When TaNb₂Mo₅ (space group I4/mmm) is calculated with r2SCAN, the ħω_p (intraband, unscreened) is 7.68 eV, the minimum unscreened plasma energy over polarizations is 7.43 eV, the lowest plasmon energy is 11.07 eV, the plasmonic FOM (−Re ε/Im ε) at 633 nm is 0.13, the total solar absorptance of an opaque surface is 33 % and the luminous transmittance T_lum for a 10 nm thin film is 18 %.
We ran r2SCAN+rVV10 on the orthorhombic Sr₂PdO₃(001)/tetragonal Ca₃BN₃(100) interface and found that its work of separation is 0.988 J m-2 and its shortest interatomic distance across the interface is 2.24 Å.
We ran r2SCAN on YCoAl₅ (space group P4/mmm) and found that its Y 4d contribution to N(EF) in states per eV per Y atom is 0.38, its Co 3d contribution to N(EF) in states per eV per Co atom is 0.47 and its Al 3p contribution to N(EF) in states per eV per Al atom is 0.16.
We ran PET-OMAD-S (machine-learned potential) on pyrite-type palladium diselenide and found that its wavenumber of the lowest-lying optical phonon at the Brillouin zone centre (negative if imaginary) is 53.94 cm^-1.
When MnV₅I₁₂ (space group C2/m) is calculated with r2SCAN+U+rVV10, the magnetic moment per atom is 1.11 μB/atom.
We ran r2SCAN+U on Rb₃UCl₇ (space group Cm) and found that its hole mass 2° off the ab-plane normal is 26 m0 and its hole effective mass along [010] is 50 m0.
We ran r2SCAN on PtCu5Zn6 (space group Cmmm) and found that its Pt 5d contribution to N(EF) in states per eV per Pt atom is 0.23, its Cu 3d contribution to N(EF) in states per eV per Cu atom is 0.077 and its Zn 3d contribution to N(EF) in states per eV per Zn atom is 0.007.
We ran G0W0 from r2SCAN on monoclinic silver antimony sulfide (space group C2/c) (start: r²SCAN) and found that its minimum direct gap from r²SCAN-based G₀W₀ is 2.16 eV and its lowest direct bandgap relative to the fundamental bandgap (one-shot GW from r2SCAN) is 0.13 eV. As measured, it has a band gap of 1.7 eV (miargyrite).
We ran r2SCAN with HSE06 band edges on chalcopyrite BeSiP₂ and found that its p-type pinning level above the valence band edge is -0.02 eV and its n-type doping limit below the CBM is -0.39 eV.
When the Au(110)/1L-PdSe₂ junction is calculated with r2SCAN+rVV10, the unrelaxed work of separation W_sep is 1.010 J m-2, the monolayer–substrate separation is 2.083 Å, the contact work function is 5.002 eV and the vacuum level with the sheet relative to that without it is -0.260 eV.
When PtCu2Al3 (space group P-3m1) is calculated with HSE06, the cell volume per atom is 13.6 Å³/atom.
We ran Boltzmann equation in r2SCAN on ZnBe₃₁O₃₂ (space group P4̄m2) and found that its anisotropy factor κ_lat(max)/κ_lat(min) at T = 300 K from the BTE with the r2SCAN meta-GGA is 2.10, its κ_lat along the lowest-conductivity axis (T = 300 K, r²SCAN) is 76.9 W/m-K, its mean fractional phonon linewidth at T = 300 K from r²SCAN Boltzmann transport calculations is 0.21 % and its direction-averaged lattice contribution to the thermal conductivity at 300 K from Boltzmann transport theory at the r2SCAN level is 105.07 W/m-K.